Simulation summary

DFT-HSE06 predicts that a H interstitial in AgAlSiSe₄ (No. 82) has a (1+/1-) transition level above the valence band of 1.56 eV and a (1+/1-) transition level below the conduction band of 1.38 eV.
DFT-r2SCAN gives Sr₂Cu₃ZnAs₄ (No. 115) an unscreened Drude plasma frequency ħω_p of 4.42 eV, a smallest principal value of unscreened ħω_p of 0.79 eV, a lowest plasmon energy of 14.57 eV, a solar absorptance of an opaque sample of 53 %, a visible light transmission (VLT) through a 10 nm film of 37 % and a bandwidth of hyperbolic dispersion of 1.01 eV.
DFT-r2SCAN gives BaCuAsF (No. 129) an unscreened Drude plasma frequency ħω_p of 3.36 eV, a smallest principal value of unscreened ħω_p of 0.22 eV, a lowest plasmon energy of 1.52 eV, a photon-energy span of the clear window above the plasmon of 0.47 eV, a solar absorptance of an opaque sample of 65 % and a visible light transmission (VLT) through a 10 nm film of 71 %.
DFT-HSE06 gives substitutional O on the As site in ordered InAs₀.₅P₀.₅ (No. 122) a (1+/0) donor level above the valence band of 0.91 eV and a (1+/0) donor level below the conduction band of 0.00 eV.
DFT-r2SCAN gives Cu15Al4Ge (P4/mmm) an unscreened Drude plasma frequency ħω_p of 7.57 eV, a smallest principal value of unscreened ħω_p of 6.92 eV, a lowest plasmon energy of 16.86 eV, a Q_LSP (−ε′/ε″) at 633 nm of 2.4, a solar absorptance of an opaque sample of 23 % and a visible light transmission (VLT) through a 10 nm film of 47 %.
DFT-HSE06 gives substitutional H on the O site in O₀.₆Sc₀.₄ glass (mean across sites) (remark: this method missed its lab check; a learned potential made the glass) a vertical transition level (0 → +1) relative to the valence band maximum of 3.61 eV, a 0 → +1 charge transition level below the conduction band bottom, atoms fixed in the relaxed structure of charge state 0 of 1.87 eV, a vertical transition level (-1 → 0) relative to the valence band maximum of 3.92 eV and a -1 → 0 charge transition level below the conduction band bottom, atoms fixed in the relaxed structure of charge state -1 of 1.60 eV.
DFT-r2SCAN gives La4GaSn3 (Pmm2) a shear modulus μ of 32.1 GPa, a Young modulus of 81.2 GPa, a Poisson's ratio σ of 0.27, a density ρ of 6.50 g/cm³, a bulk modulus under hydrostatic loading of 58.0 GPa and a universal elastic anisotropy index of 0.96.
DFT-r2SCAN predicts that V₂Fe₃Al₃ (No. 71) has a C44 of 55.6 GPa, a C55 of 146 GPa and a C66 of 103 GPa.
DFT-PBEsol gives wurtzite-stannite MgCu₂SiSe₄ (remark: without LO-TO splitting) a highest Γ-point phonon frequency of 410 cm^-1.
DFT-r2SCAN gives potassium iodate (No. 161) an ε_∞ of 3.29, an ionic dielectric constant ε_ion of 5.96, an index of refraction of 1.81, a Δn of 0.138, a R (below E_g) of 0.084 and an electronic part of the polarisability (α_el) of 9.19 Å³ per formula unit. Experimentally, KIO3 (P1) has a refractive index of 1.6959 (at 589 nm, least principal value).
DD-r2SCANH predicts that scheelite-type scandium vanadate (No. 88) has an E_g^dir − E_g (DD-r2SCANH) of 0.00 eV.
DFT-r2SCAN predicts that LaMgRh (Pnma) has a mean atoms-in-molecules (AIM) charge on La of 1.23 e, a mean atoms-in-molecules (AIM) charge on Mg of 1.35 e and a mean atoms-in-molecules (AIM) charge on Rh of -2.59 e.
DFT-HSE06 predicts that YBi₁₅O₂₄ (No. 6) has a calculated E_g (with SOC) of 2.33 eV.
HISS predicts that Hf₅Cd₄Al (No. 123) ((001) biaxial strain, ε = +1%) has a volume per atom of 21 Å³/atom.
r2SCAN+U+rVV10 gives CH₂CoO₃ (No. 148) an average electron effective mass of 29.00 m0.
DFT-r2SCAN predicts that HgRu₂O₆ (No. 162) has a calculated band gap E_g of 0.4 eV.
HSE06+D3(BJ) predicts that HfTi₂S₅Se (No. 156) (remark: doubtful) has a calculated minimum direct band gap of 0.503 eV.
DFT-r2SCAN predicts that RbAu5 (P6/mmm) has an interband contribution to ε_2 at 3 eV of 8.9 and an interband contribution to ε_2 at 5 eV of 4.4.
r2SCAN+rVV10 predicts that Sr₂CoReO₆ (No. 14) (remark: not the ground state) has a maximum local spin moment of 2.568 μB.
r2SCAN+rVV10 with HSE06 band edges gives LaLuO₃(100) contacted by Fe(110) (remark: this method failed a lab check: a barrier's change between two metals on one substrate) a Φ_Bn of 2.73 eV and a Φ_Bp of 3.82 eV.
EAM (force field) gives Ti₂CoAl₂ (No. 160) a compression modulus of 90 GPa.
DFT-r2SCAN gives Li₄InTaO₆ (No. 5) a hole eff. mass (14° from ab-plane normal) of 1.9 m0, a hole effective mass along b of 2.5 m0 and a hole effective mass at 14 degrees from the crystallographic a direction of 3.2 m0.
DD-RSH-CAM gives interstitial H in AlGeO3 (P-31m) a (1+/1-) transition level above the valence band of 4.91 eV and a (1+/1-) transition level below the conduction band of 1.95 eV.
r2SCAN with HSE06 band edges gives substitutional F on the Se site in Cd₂OSe (No. 122) (at the allowed chemical potentials that minimize its formation energy) (remark: Its formation energy is below zero at every Fermi level, so either the crystal takes up this defect in bulk, or a competing phase that would limit it isn't listed) a formation energy at the VBM for charge state +1 of -0.96 eV and a formation energy at the VBM for charge state 0 of -0.13 eV.